DFT results

| Crystal | Space group | System | Method | Remark | Result |
|---|---|---|---|---|---|
| Ca2HfPt7P3 | I-4m2 | - | r²SCAN | - | volume 17.2 Å³/atom |
| Ba2Ag3ZnSn4 | P-4m2 | - | r²SCAN | - | resistivity times mean free path along worst axis 38.6 ×10⁻¹⁶ Ω m² |
| Pd5CuSe8 | I-4m2 | neutral vacant palladium site (4-fold site), 28-atom supercell, referenced to the pure elements | BEEF-vdW | doubtful: it includes the strain energy of another functional's geometry | formation energy 0.41 eV |
| Na3Ag3W2O6F6 | R-3 | vacant oxygen site, μi fixed by the host's decomposition phases | r2SCAN with HSE06 band edges | further charges may be stable | formation energy with Fermi level at valence band top (charge +2) 0.29 eV; formation energy with Fermi level at valence band top (charge +1) 1.64 eV; formation energy with Fermi level at valence band top (charge 0) 2.88 eV; formation energy with Fermi level at valence band top (charge -1) 5.61 eV; formation energy with Fermi level at valence band top (charge -2) 9.49 eV |
| YFeB | P4/nmm | at a pressure of 8 GPa | PBEsol+DMFT | - | largest lasting moment of a d shell in the paramagnet 0.373 μB; largest instantaneous moment of a d shell 1.749 μB; mass enhancement of the quasiparticles 1.310 |
| calcium selenogallate (CaGa2Se4) | Fddd | vacant gallium site, 32h site at (0.08, 0.3, 0.25), under the most favorable growth conditions for the defect | r2SCAN with HSE06 band edges | further charges may be stable | formation energy with Fermi level in mid gap 1.56 eV |
| WPt2 | Immm | +3% biaxial strain in the (001) plane, other dimensions held | PET-OMAD-S (machine-learned potential) | - | lowest optical phonon at the zone centre (negative if imaginary) 92.65 cm⁻¹ |
| LiIrS2 | P-3m1 | - | GGA-PBEsol | - | elastic Debye temperature 337.8 K |
| LuAg2ScO4 | P-3m1 | - | r²SCAN | - | electrons per atom (filled shells, Sc 3d) 1.2; band centre from the valence band top (filled shells, Sc 3d) -3.13 eV; electrons per atom (filled shells, O 2p) 5.0; band centre from the valence band top (filled shells, O 2p) -2.85 eV |
| α-arsenic telluride | - | hafnium atom occupying an arsenic lattice site, Wyckoff site 4i, x = 0.29, y = 0, z = 0.86 | DD-RSH-CAM | - | transition level above valence band (+1/0) 0.63 eV; transition level below conduction band (+1/0) 0.00 eV |
| La3Ni2Ru2P4 | P-3m1 | - | r²SCAN | - | unscreened plasma energy of free electrons 3.47 eV; least unscreened plasma energy over polarisations 1.09 eV; lowest plasmon 15.50 eV; sunlight absorbed by an opaque piece 51 %; daylight through a 10 nm film 33 %; width of hyperbolic range 0.00 eV |
| MgGaAlSe4 | I-4 | - | r2SCAN+rVV10 shifted to the HSE06 gap | - | refractive index at long wavelengths 2.36; electronic permittivity 5.57; refractive index at 589 nm 2.49; birefringence at long wavelengths 0.018; birefringence at 589 nm 0.029; Abbe number 14 |